DFT results

1. monoclinic GaNbS₂Se₂ (space group Pm, monoclinic): PBE+D3(BJ) unit cell volume (Z = 1) 129.1 Å³, volume per atom 21.52 Å³
2. alpha-zinc phosphide (space group P4₂/nmc, tetragonal): SCAN unit cell volume (Z = 8) 722.0 Å³, volume per atom 18.05 Å³
3. hexagonal LiAuSn (space group P6₃/mmc, hexagonal): DFT-PBE unit cell volume 119.7 Å³, number of atoms in the cell 6
4. GaAlSb2 (space group P-4m2): DFT-PBEsol unit cell volume 115.9 Å³, number of formula units Z 1, volume per atom 28.98 Å³
5. CaY3Pt4Cd2 (space group C2): DFT-PBEsol volume of the conventional unit cell (Z = 2) 425.2 Å³, volume per atom 21.26 Å³
6. rhombohedral Au₃InSnBi (space group R3, rhombohedral): DFT-HSE06 cell volume V (hexagonal axes, Z = 3) 421.3 Å³
7. Ca2Ga4SO7 (space group R3m): SevenNet-0 (machine-learned potential) unit cell volume (hexagonal axes, 42 atoms) 542.4 Å³, volume per atom 12.91 Å³
8. tetragonal TaW₈Pt (space group P4/nmm, tetragonal): DFT-r2SCAN unit-cell volume (20 atoms) 321.2 Å³